{"compound": "Cu₃Al", "space_group": "#166", "method": "r2SCAN+D4", "average volume per atom [Å³ per atom]": 11.9}
{"compound": "Y2Sc4Ge3O2", "space_group": "I4/mmm", "method": "r2SCAN", "ωp [eV]": 2.10, "RMS Fermi velocity [×10⁵ m/s]": 2.65, "interconnect figure of merit ρλ [×10⁻¹⁶ Ω m²]": 32.2, "min. plasma freq. [eV]": 1.21, "maximum plasma frequency [eV]": 2.43, "ρλ along the most favorable axis [×10⁻¹⁶ Ω m²]": 24.3}